Computed values

[DFT (r2SCAN)] ZnAl2Te4 in P-42m: formation energy = -0.57 eV per atom
[DFT (r2SCAN)] Ti10ON in P-1, no. 2: formation energy = -0.88 eV per atom
[DFT (PBEsol)] Zn5S4Te in I-4m2: formation energy = -0.71 eV per atom
[DFT (r2SCAN)] Nb4CuSi in P4/mcc: formation energy = -0.28 eV per atom
[DFT (PBEsol)] HfTiSi2 in Pmc21, no. 26: formation energy = -0.85 eV per atom
[DFT (r2SCAN)] Np3HgK2O12 in C2/m, no. 12: formation energy = -2.42 eV per atom
[r2SCAN+U] MoMn2LiO4 in I4/mmm, no. 139: formation energy = -2.00 eV per atom
[DFT (PBEsol)] GaRhVTi in F-43m, no. 216: formation energy = -0.54 eV per atom
[r2SCAN+rVV10] SnGe2Te3 in P-3m1, no. 164: formation energy = -0.10 eV per atom
[hybrid DFT (HSE06)] Ir5Ru4 in I4/mmm, no. 139: formation energy = -0.02 eV per atom
[DFT (r2SCAN)] Sm3TbP4O16 in Cm, no. 8: formation energy = -3.28 eV per atom
[r2SCAN+rVV10] inverse spinel MgGa2O4 in Imma: formation energy = -2.44 eV per atom
[DFT (r2SCAN)] Sn2Al3AgLa3 in P-62m, no. 189: formation energy = -0.59 eV per atom
[r2SCAN+rVV10] TlBrF2 in C2/m, no. 12: formation energy = -1.51 eV per atom
[r2SCAN+rVV10] Pt2Ba2Sb in C2/c, no. 15: formation energy = -0.95 eV per atom
[hybrid DFT (HSE06)] SnCu2Te3 in Imm2, no. 44 (remark: doubtful: it includes the strain energy of another functional's geometry): formation energy = -0.25 eV per atom [experimental value: SnCu2Te3 (phase not stated): formation enthalpy = -118.7 kJ/mol (298 K, EMF)]